First-principles data

Cu2HgSnS4 (space group I-42m), electrons | HSE06 + spin-orbit coupling | maximum PF/τ at 300 K: 1.3 ×10¹⁰ W/(m K² s) | maximum PF/τ at 600 K: 3.6 ×10¹⁰ W/(m K² s) | maximum PF/τ at 900 K: 7.3 ×10¹⁰ W/(m K² s)
SrYCuTe2S (space group Cmcm), holes | r2SCAN + spin-orbit coupling (remark: The undoped crystal's own electrons and holes change the coefficient by 10 μV/K or more up to 10¹⁸ per cm³ at 900 K, and the second set's often at heavier doping and lower temperature too. Those values hang on the gap, and on giving electrons and holes the same relaxation time. r2SCAN usually makes a gap too narrow. HSE06 gives these bands a gap of 1.04 eV) | maximum power factor divided by relaxation time at 300 K with a Seebeck coefficient magnitude of at least 100 μV/K: 6.5 ×10¹⁰ W/(m K² s)
Ag5(PO4)Te (space group P4/nmm), electrons | r2SCAN + spin-orbit coupling (remark: The undoped crystal's own electrons and holes change the coefficient by 10 μV/K or more up to 10¹⁸ per cm³ at 900 K, and the second set's often at heavier doping and lower temperature too. Those values hang on the gap, and on giving electrons and holes the same relaxation time. r2SCAN usually makes a gap too narrow. HSE06 gives these bands a gap of 1.37 eV) | maximum PF/τ at 300 K: 2.1 ×10¹⁰ W/(m K² s) | maximum PF/τ at 600 K: 6.0 ×10¹⁰ W/(m K² s) | maximum PF/τ at 900 K: 11 ×10¹⁰ W/(m K² s)
Nb₃YS₆ (space group P6₃/mcm), valence-band holes | HSE06 + spin-orbit coupling | maximum power factor divided by relaxation time at 300 K with a Seebeck coefficient magnitude of at least 100 μV/K: 3.4 ×10¹⁰ W/(m K² s) | maximum power factor divided by relaxation time at 600 K with a Seebeck coefficient magnitude of at least 100 μV/K: 15 ×10¹⁰ W/(m K² s)
YInWO6 (space group P42nm), holes | HSE06 + spin-orbit coupling | maximum PF/τ at 300 K: 6.0 ×10¹⁰ W/(m K² s) | maximum PF/τ at 600 K: 14 ×10¹⁰ W/(m K² s) | maximum PF/τ at 900 K: 22 ×10¹⁰ W/(m K² s)
BaZnCO₃F₂ (space group P6₃/m), CB electrons | r2SCAN + spin-orbit coupling | maximum PF/τ at 300 K: 3.0 ×10¹⁰ W/(m K² s) | maximum PF/τ at 600 K: 9.0 ×10¹⁰ W/(m K² s) | maximum PF/τ at 900 K: 17 ×10¹⁰ W/(m K² s)
SnHgAg₂Se₄ (space group Pmn2₁), CB electrons | r2SCAN + spin-orbit coupling (remark: The undoped crystal's own electrons and holes change the coefficient by 10 μV/K or more up to 10¹⁸ per cm³ at 300 K, up to 10¹⁹ at 600 K and up to 10¹⁹ at 900 K, and the second set's often at heavier doping and lower temperature too. Those values hang on the gap, and on giving electrons and holes the same relaxation time. r2SCAN usually makes a gap too narrow. HSE06 gives these bands a gap of 0.41 eV) | maximum PF/τ at 300 K: 0.65 ×10¹⁰ W/(m K² s) | maximum PF/τ at 600 K: 2.1 ×10¹⁰ W/(m K² s) | maximum PF/τ at 900 K: 4.5 ×10¹⁰ W/(m K² s)
Sr₆TeSe₃S₂ (space group C2/m), CB electrons | r2SCAN + spin-orbit coupling | maximum PF/τ at 300 K: 10 ×10¹⁰ W/(m K² s) | maximum PF/τ at 600 K: 29 ×10¹⁰ W/(m K² s) | maximum PF/τ at 900 K: 49 ×10¹⁰ W/(m K² s)
Ba3Hf2S7 (space group I4/mmm), electrons | r2SCAN + spin-orbit coupling (remark: The undoped crystal's own electrons and holes change the coefficient by 10 μV/K or more up to 10¹⁸ per cm³ at 900 K, and the second set's often at heavier doping and lower temperature too. Those values hang on the gap, and on giving electrons and holes the same relaxation time. r2SCAN usually makes a gap too narrow. HSE06 gives these bands a gap of 1.49 eV) | maximum PF/τ at 300 K: 5.8 ×10¹⁰ W/(m K² s) | maximum PF/τ at 600 K: 15 ×10¹⁰ W/(m K² s) | maximum PF/τ at 900 K: 23 ×10¹⁰ W/(m K² s)
AuInO2 (space group R-3m), electrons | HSE06 + spin-orbit coupling | maximum PF/τ at 300 K: 2.8 ×10¹⁰ W/(m K² s) | maximum PF/τ at 600 K: 7.7 ×10¹⁰ W/(m K² s) | maximum PF/τ at 900 K: 14 ×10¹⁰ W/(m K² s)
Sn₂Mg₃Ba (space group C2/m), CB electrons | HSE06 + spin-orbit coupling | maximum PF/τ at 300 K: 0.76 ×10¹⁰ W/(m K² s) | maximum PF/τ at 600 K: 0.89 ×10¹⁰ W/(m K² s) | maximum PF/τ at 900 K: 0.92 ×10¹⁰ W/(m K² s)
Hg₃TeSe₂ (space group Cc), valence-band holes | r2SCAN + spin-orbit coupling (remark: The undoped crystal's own electrons and holes change the coefficient by 10 μV/K or more up to 10¹⁹ per cm³ at 300 K, up to 10²⁰ at 600 K and up to 10²⁰ at 900 K, and the second set's often at heavier doping and lower temperature too. Those values, of which some even have their sign reversed, hang on the gap, and on giving electrons and holes the same relaxation time. r2SCAN can close a real gap. HSE06 gives these bands a gap of 0.01 eV) | maximum PF/τ at 300 K: 4.9 ×10¹⁰ W/(m K² s) | maximum PF/τ at 600 K: 17 ×10¹⁰ W/(m K² s) | maximum PF/τ at 900 K: 31 ×10¹⁰ W/(m K² s)
pre-perovskite lead titanate (space group I4/m), valence-band holes | HSE06 + spin-orbit coupling | maximum PF/τ at 300 K: 10 ×10¹⁰ W/(m K² s) | maximum PF/τ at 600 K: 25 ×10¹⁰ W/(m K² s) | maximum PF/τ at 900 K: 34 ×10¹⁰ W/(m K² s)
MgP2 (space group Cmce), holes | HSE06 + spin-orbit coupling | maximum PF/τ at 300 K: 4.6 ×10¹⁰ W/(m K² s)
Ir₄BaS₈ (space group C2/m), valence-band holes | HSE06 + spin-orbit coupling | maximum PF/τ at 300 K: 7.9 ×10¹⁰ W/(m K² s) | maximum PF/τ at 600 K: 13 ×10¹⁰ W/(m K² s) | maximum PF/τ at 900 K: 20 ×10¹⁰ W/(m K² s)
SbSiTe₃ (space group R-3), valence-band holes | HSE06 + spin-orbit coupling | maximum PF/τ at 300 K: 6.7 ×10¹⁰ W/(m K² s) | maximum PF/τ at 600 K: 19 ×10¹⁰ W/(m K² s) | maximum PF/τ at 900 K: 33 ×10¹⁰ W/(m K² s)